Simulation summary

Task: estimate the r2SCAN meta-GGA result for MnP-type FeP (Pnma) (remark: metallic, and in good metals electrons carry most of the heat).
Answer: bulk/shear modulus ratio 1.16, compressional wave velocity 7.57 km s⁻¹, shear-wave speed c$_s$ 4.79 km s⁻¹, mean sound speed 5.27 km s⁻¹, Debye temperature 698 K and minimum lattice contribution to the thermal conductivity 1.9 W/m-K

Q: What does DFT (PBEsol) give for Cu2FeAlO4 (P-3m1) (+1% biaxial strain in the (10-10) plane) (remark: doubtful)?
A: The strain energy per atom is 2.078 meV atom⁻¹.

Task: estimate the SG4 result for SrIr3Ga2 (P6/mmm) (+2.25% shear strain between [1-100] and [11-20]).
Answer: strain energy per atom 2.338 meV atom⁻¹ and shear component of the stress tensor 1.881 GPa

Task: estimate the r2SCAN meta-GGA result for Au$_3$BiCa$_2$ (P6/mmm).
Answer: ρλ product along the least favorable axis 22.6 ×10⁻¹⁶ Ω m²

Task: estimate the r2SCAN meta-GGA result for Ba2PdGe3 (Fmmm).
Answer: Drude plasma energy ħΩ_p 2.49 eV, rms Fermi velocity ⟨v_F²⟩^(1/2) 3.47 ×10⁵ m/s, product of resistivity and mean free path 33.3 ×10⁻¹⁶ Ω m², minimum plasma frequency 1.46 eV, largest principal plasma frequency 2.95 eV and best-axis ρλ 24.8 ×10⁻¹⁶ Ω m²

Q: What does r2SCAN+rVV10 give for MgAgSn (F-43m)?
A: The calculated E$_{gap}$ is 0.0 eV.

Q: What does r2SCAN meta-GGA give for Pd$_7$Pt$_2$ (P$\bar{3}$1m)?
A: The C11 is 300 GPa, the C12 is 158 GPa, the C13 is 147 GPa, the C33 is 307 GPa, the C44 is 51.8 GPa and the C15 is 22.5 GPa.

Task: estimate the r2SCAN+rVV10 with HSE06 band edges result for Tl on the Pb site in clausthalite (PbSe) (at the defect's most favorable μ limit).
Answer: formation energy at the VBM for charge state 0 0.18 eV and formation energy at the VBM for charge state -1 0.18 eV

Task: estimate the r2SCAN meta-GGA result for In$_5$Ni$_2$Y$_4$ (P2/m).
Answer: C46 2.9 GPa

Q: What does r2SCAN meta-GGA give for BaCa2MgAg4 (R-3m) (remark: metallic, and in good metals electrons carry most of the heat)?
A: The bulk/shear modulus ratio is 3.79, the compressional wave velocity is 2.69 km s⁻¹, the shear-wave speed c$_s$ is 1.19 km s⁻¹, the mean sound speed is 1.34 km s⁻¹, the Debye temperature is 132 K and the minimum lattice contribution to the thermal conductivity is 0.31 W/m-K.

Q: What does r2SCAN meta-GGA give for Ba$_3$In$_9$Sn$_2$ (Immm)?
A: The Ba 5d PDOS at E$_F$ (states/eV/Ba atom) is 0.42, the In 5s PDOS at E$_F$ (states/eV/In atom) is 0.079, the In 5p PDOS at E$_F$ (states/eV/In atom) is 0.31, the Sn 5s PDOS at E$_F$ (states/eV/Sn atom) is 0.073 and the Sn 5p PDOS at E$_F$ (states/eV/Sn atom) is 0.37.

Q: What does r2SCAN meta-GGA give for AuHf$_3$Mo$_2$ (P4/mmm)?
A: The avg. Bader charge (Hf) is 1.23 e, the avg. Bader charge (Mo) is -1.10 e and the avg. Bader charge (Au) is -1.48 e.

Task: estimate the r2SCAN+U result for Bi$_2$MgMnO$_6$ (P2$_1$/c).
Answer: C11 281 GPa, C12 108 GPa, C13 110 GPa, C22 133 GPa, C23 49.0 GPa and C33 235 GPa

Q: What does HSE06 hybrid DFT give for C$_9$H$_{16}$O$_4$ (C2/c)?
A: The calculated E$_{gap}$ is 7.0 eV.

Q: What does optB88-vdW give for L12 Ir$_3$Nb (+3% strain applied along the [111] axis) (remark: without LO-TO splitting)?
A: The ω$_{max}$(Γ) is 175 1/cm.

Task: estimate the r2SCAN+rVV10 result for the Si$_3$Ge (112) [diamond structure (110)]/copper gallium diselenide (110) interface.
Answer: ideal work of separation 1.90 J m-2, minimum atom–atom separation across the interface 2.25 Å and interface dipole potential step 0.19 eV

Q: What does r2SCAN meta-GGA give for La$_3$Mg$_2$Ni$_4$ (C2/m)?
A: The imaginary part of the interband dielectric function at 0.5 eV is 70, the imaginary part of the interband dielectric function at 0.75 eV is 55, the imaginary part of the interband dielectric function at 1 eV is 42, the imaginary part of the interband dielectric function at 1.25 eV is 34, the imaginary part of the interband dielectric function at 1.5 eV is 27 and the imaginary part of the interband dielectric function at 2 eV is 19.

Task: estimate the r2SCAN+U result for Cd$_2$FeGeO$_4$ (P1).
Answer: phonon cutoff frequency 738 1/cm, highest Γ-point LO phonon wavenumber 735 1/cm, average phonon frequency 280 1/cm, Debye temperature Θ$_D$ based on the mean phonon frequency ⟨ω⟩ 537 K, maximum phonon gap 195 1/cm and zero-point energy correction 52.1 meV atom⁻¹

Q: What does Stillinger-Weber (force field) give for Hg$_2$S$_5$SeZn$_4$ (R3m)?
A: The cell volume per atom is 22 Å^3/atom.

Q: What does r2SCAN+rVV10 give for C5H4CdN2O5 (P21/c)?
A: The effective hole mass for density of states calculations is 6.5 mₑ, the effective density of states in the valence band at 300 K is 4.2e+20 cm⁻³ and the valence-band separation E$_{v1}$ − E$_{v2}$ is 0.00 eV.

Task: estimate the r2SCAN+rVV10 result for PdTe$_2$Zr (P2$_1$/c).
Answer: Drude plasma energy ħΩ_p 0.59 eV, rms Fermi velocity ⟨v_F²⟩^(1/2) 1.79 ×10⁵ m/s, product of resistivity and mean free path 270 ×10⁻¹⁶ Ω m², minimum plasma frequency 0.57 eV, largest principal plasma frequency 0.62 eV and best-axis ρλ 247 ×10⁻¹⁶ Ω m²

Q: What does r2SCAN meta-GGA give for CuLaS$_2$SeSn (Cmcm)?
A: The electric field gradient (EFG) V$_{zz}$ at sulfur nuclei is 2.42 ×10²¹ V/m², the sulfur electric field gradient (EFG) asymmetry parameter is 0.36, the magnitude of the S quadrupole coupling constant is 4.06 MHz and the highest S NQR frequency is 2.07 MHz.

Q: What does HSE06 hybrid DFT give for the (01$\bar{1}$1) GaGeHSr surface (P3m1) (terminated by H over Ge, from the bulk band edges)?
A: The conduction band minimum below the vacuum level is 3.2 eV.

Q: What does mBEEF give for BiIn$_2$NiPd (P3m1) (remark: doubtful: it includes the strain energy of another functional's geometry)?
A: The formation energy is -0.2 eV/atom.

Q: What does r2SCAN meta-GGA give for Al$_2$Cr$_3$CuSe$_8$ (R3m) (temperature: 300 K)?
A: The κ$_{ph}$ is 8.6 W/m-K, the isotopically pure lattice thermal conductivity is 8.8 W/m-K, the κ$_{ph}$ with boundary scattering for 100 nm grains is 3.9 W/m-K, the phononic thermal diffusivity is 4.7 mm²/s, the constant-volume volumetric heat capacity ρc_v is 1.85 MJ/(m³ K) and the anharmonic phonon linewidth as a percentage of phonon frequency (weighted by heat capacity) is 0.93.

Task: estimate the perturbation theory (r2SCAN) result for Ge$_8$SSe$_7$ (P$\bar{1}$).
Answer: electronic dielectric constant supplied to AMSET 12.4

Q: What does r2SCAN+rVV10 with HSE06 band edges give for the point defect Vac_Cd in Cd4 S1 Se1 Te2 (I4̄2m, #121) (remark: further charges may be stable)?
A: The zero-phonon energy for electron capture at a centre of charge -1 is 0.75 eV, the lattice relaxation energy for electron capture by the -1 charge state is 0.17 eV, the mean phonon energy E$_{ph}$ for capture of an electron by the -1 charge state is 16 meV, the lower bound on the Huang–Rhys factor S for electron capture in charge state -1 is 10.5, the classical barrier height E$_b$ for radiationless electron capture at defect charge -1 is 0.50 eV and the peak photon energy emitted if electron capture by the -1 charge state is radiative is 0.58 eV.

Task: estimate the r2SCAN+rVV10 result for the silver (001)/cobalt disilicide (111) (fluorite type) interface.
Answer: work of separation W$_{sep}$ 2.35 J m-2, work of adhesion W$_{ad}$ (at most 2γ_metal) 2.35 J m-2, contact angle 36 deg and interfacial distance 2.02 Å

Q: What does PBEsol with spin–orbit coupling give for Al$_5$IrY (P4/mmm)?
A: The ħΩ_p is 4.6 eV, the rms Fermi velocity √⟨v_F²⟩ is 0.75 ×10⁶ m/s, the spin-summed density of states at the Fermi energy is 0.25 per eV per atom, the electron-phonon coupling strength is 0.25, the λ$_{tr}$ is 0.25 and the phonon energy at 50% of the integrated transport EPC strength λ$_{tr}$ is 20 meV.

Q: What does r2SCAN meta-GGA give for a neutral Ca vacancy in Ca2ZnSn (P4/mmm) (32-atom cell, from the pure elements)?
A: The formation energy E$_f$ is 1.7 eV.

Task: estimate the DFT (PBEsol) result for Cl$_2$O$_2$Sr$_2$Zn (C2/m) (remark: without LO-TO splitting).
Answer: ω$_{max}$(Γ) 711 1/cm

Q: What does r2SCAN and r2SCAN+rVV10 give for NaI·2H$_2$O (P$\bar{1}$)?
A: The static dielectric constant ε$_0$ is 5.